Calculated properties

ScFeAl2 (P4/mmm)
functional: r2SCAN+rVV10
unit cell volume: 63.08 Å³
number of formula units Z: 1

K2NaMoO3F3 (P42nm)
functional: r²SCAN
cell volume (20 atoms): 294.8 Å³

InMo6Te6 (No. 12)
functional: r2SCAN+rVV10
unit-cell volume: 692.4 Å³
number of formula units Z: 2

PbHgO3 (R-3c)
functional: r²SCAN
volume of the conventional unit cell (hexagonal axes, 30 atoms): 423.6 Å³

Si2GeSn (No. 25)
functional: HSE06
volume of the conventional unit cell: 192.0 Å³
number of atoms in the cell: 8

WTiSSe3 (No. 156)
functional: GFN1-xTB (tight binding)
unit cell volume: 109.6 Å³
number of atoms in the cell: 6
volume per atom: 18.27 Å³

LiSr2AgO4 (P4/mmm)
functional: r²SCAN
volume of the unit cell: 110.7 Å³
number of atoms in the cell: 8
volume per atom: 13.84 Å³

ScHfAl4 (No. 216)
functional: MS1
unit cell volume: 422.8 Å³
number of formula units Z: 4

YNi4B4 (P42/nmc)
functional: r²SCAN
unit-cell volume (Z = 2): 176.4 Å³

Fe2Ni2Tl (No. 166)
functional: HSE06
volume of the unit cell (hexagonal axes, Z = 3): 210.0 Å³

Ga4SnSb2Te (I-42m)
functional: Hartree-Fock
cell volume V (Z = 2): 495.7 Å³

Ta2Si (ditantalum silicide) (No. 140)
functional: SevenNet-l3i5 (machine-learned potential)
unit cell volume (12 atoms): 195.2 Å³

Tl3CaCdTa3O14 (No. 166)
functional: r2SCAN+rVV10
volume of the unit cell (hexagonal axes, Z = 3): 863.3 Å³

In2Au2Sn (No. 11)
functional: PBEsol
unit cell volume (Z = 2): 239.0 Å³

HfInN2 (No. 129)
functional: r²SCAN
conventional cell volume (8 atoms): 97.43 Å³

RbSnCl3 (rubidium trichlorostannate) (No. 4)
functional: r2SCAN+rVV10
unit cell volume (20 atoms): 596.0 Å³